First-principles data

At the r2SCAN level, Zn3HgW2O8 in P1 (+2.4% uniaxial strain along [001]) shows a lowest zone-centre optic mode frequency (negative when imaginary) of 30.08 cm⁻¹, an ε_∞ (isotropic average) of 6.042 and a directionally averaged long-wavelength refractive index of 2.458.